First-principles data

Formula  Space group  Theory  Direction-averaged resistivity scaling figure of merit (ρ0λ) [10⁻¹⁶ Ω m²]  in-plane ρ0 × λ (⊥ c) [10⁻¹⁶ Ω m²]  ρλ figure of merit for c-axis transport [10⁻¹⁶ Ω m²]  ν (Hill average)  Longitudinal acoustic velocity (polycrystalline average) [km/s]  Transverse acoustic velocity vT in polycrystalline form [km/s]
Sr2MgZn  P4mm  DFT-PBEsol  20.28  21.02  18.94  0.288  3.266  1.783
LaZnIn2  P4/mmm  DFT-PBEsol  17.01  16.43  18.31  0.240  3.866  2.262
MoPtAl2  P4/mmm  DFT-PBEsol  11.39  9.661  17.74  0.347  5.341  2.587